Crystal	Symmetry	Theory	Remark	Result
Al3MnSc3Ge2	P-62m, hexagonal	r²SCAN	-	cell volume V 156.7 Å³; number of formula units Z 1; volume per atom 17.41 Å³
Mo2ZrC3	P63/mmc, hexagonal	r²SCAN	-	cell volume V 133.0 Å³; number of formula units Z 2
K2GeOS2	C2/m, monoclinic	r2SCAN+rVV10	-	cell volume V (Z = 4) 593.5 Å³
Sn3GaIn2Ag2	C222, orthorhombic	HSE06	doubtful: it relaxed to a cell whose proportions differ from the given one's by over 8%	cell volume V (16 atoms) 376.4 Å³
paramelaconite (Cu4O3)	-	MACE-MPA-0 (machine-learned potential)	-	cell volume V 345.6 Å³; number of formula units Z 4; volume per atom 12.34 Å³
Bi4Y5Te	I4/m, tetragonal	r2SCAN+rVV10	-	cell volume V (20 atoms) 614.4 Å³
kalicinite (potassium bicarbonate)	-	r2SCAN+rVV10	-	cell volume V 291.4 Å³; number of formula units Z 4
SnGe2SiS5	Cm	PBE	-	cell volume V (Z = 2) 404.1 Å³
molybdenum monoarsenide	P-6m2, hexagonal	SevenNet-0 (machine-learned potential)	-	cell volume V 32.90 Å³; number of atoms in the cell 2
Ru15Y16SbO48	P-1, triclinic	r²SCAN	-	cell volume V (Z = 1) 920.0 Å³; volume per atom 11.50 Å³
ScBiS2	C2/c, monoclinic	r2SCAN+rVV10	-	cell volume V 390.4 Å³; number of atoms in the cell 16; volume per atom 24.40 Å³
V5Re6Si	Cmmm	r²SCAN	-	cell volume V 328.5 Å³; number of formula units Z 2; volume per atom 13.69 Å³
MoNbV2C3	R3m, rhombohedral	r2SCAN+D3(BJ)+SOC	-	cell volume V (hexagonal axes, 21 atoms) 224.3 Å³
FePd3B4	Cm	MACE-MPA-0 (machine-learned potential)	-	cell volume V 163.7 Å³; number of atoms in the cell 16; volume per atom 10.23 Å³
ordered NaBa0.75Sr0.25As	P-43m, cubic	r²SCAN	-	cell volume V (12 atoms) 408.1 Å³; volume per atom 34.01 Å³
RhCo4Ru3	Pmm2, orthorhombic	MACE-MPA-0 (machine-learned potential)	-	cell volume V (8 atoms) 100.1 Å³
LaSrNaBr6	P3, trigonal	PBEsol	-	cell volume V 254.3 Å³; number of atoms in the cell 9; volume per atom 28.26 Å³
Ir10CrV	Imm2, orthorhombic	PET-OMat-S (machine-learned potential)	-	cell volume V 339.6 Å³; number of formula units Z 2
ZnZrP	P-62m, hexagonal	PET-MAD-S 1.6 (machine-learned potential)	-	cell volume V (Z = 3) 143.1 Å³
ordered Sc0.8Al0.2N	R-3m, rhombohedral	LDA	-	cell volume V (hexagonal axes) 309.7 Å³; number of atoms in the cell 30
Lu5Se4O	I4/mmm, tetragonal	HSE06	-	cell volume V 416.7 Å³; number of formula units Z 2
La5CaS8	I-4, tetragonal	r²SCAN	-	cell volume V (28 atoms) 666.7 Å³
Cu2Ir2RhCo	Pmm2, orthorhombic	PET-OMat-S (machine-learned potential)	-	cell volume V 78.49 Å³; number of atoms in the cell 6; volume per atom 13.08 Å³
cubic perovskite rubidium calcium hydride	-	r2SCAN-L	-	cell volume V 90.02 Å³; number of atoms in the cell 5; volume per atom 18.00 Å³